Simulation summary

Ga₅As₃Se₃ (space group No. 8) was studied in r2SCAN+rVV10, where its unit cell volume equals 516.6 Å³ and its number of formula units Z equals 2.
MgLaCa₂ (space group No. 139) was studied in r²SCAN, where its conventional cell volume equals 592.6 Å³ and its number of atoms in the cell equals 16.
Within GGA-PBEsol, IrHgF₆ (space group No. 148) is found to have a unit cell volume (hexagonal axes) of 346.2 Å³ and a number of atoms in the cell of 24.
CaMnSO2 (space group P4/mmm) was studied in MACE-MPA-0 (machine-learned potential), where its unit cell volume equals 72.97 Å³ and its number of formula units Z equals 1.
Ag2CdSnS4 (space group Pm) was studied in r2SCAN+rVV10, where its unit cell volume equals 194.8 Å³ and its number of atoms in the cell equals 8.
Within SCAN+rVV10, InAgRh₂ (space group No. 123) is found to have a volume of the unit cell of 62.88 Å³, a number of atoms in the cell of 4 and a volume per atom of 15.72 Å³.
Sn₂CaBaO₆ (space group No. 225) was studied in rigid-ion Morse (force field), where its unit cell volume (40 atoms) equals 540.9 Å³.
In2WO3 (space group Cmcm) was studied in r²SCAN, where its volume of the conventional unit cell (144 atoms) equals 2588 Å³.